Computed values

r²SCAN+SOC predicts that Ti5Mo3 (space group P4/mmm) has a V/N of 16.3 Å^3/atom.

r²SCAN+U gives KNa2CrF6 (space group P21/c) an EFG Vzz (K) of -4.17 ×10²¹ V/m², an EFG asymmetry (K) of 0.37, a magnitude of CQ(K) of 6.09 MHz, a K NQR frequency ν_NQR (highest line) of 3.11 MHz, an EFG Vzz (Na) of -0.90 ×10²¹ V/m² and an EFG asymmetry (Na) of 0.35.

r²SCAN shifted to the HSE06 gap with spin–orbit coupling gives BiCuSCl2 (space group Cmcm) a calculated absorption onset energy minus bandgap of 0.17 eV, a direct optical absorption onset E_onset at 10 μm⁻¹ of 2.00 eV, a 589 nm absorption coefficient due to k-conserving transitions of 14 per μm and an ideal solar cell efficiency for a 0.5 μm thick absorber with direct absorption only of 28.5 %.

DFT (PBEsol) predicts that MgNiZn (space group Imma) (remark: without LO-TO splitting) has a highest phonon wavenumber at q = 0 (without LO–TO splitting) of 326 1/cm.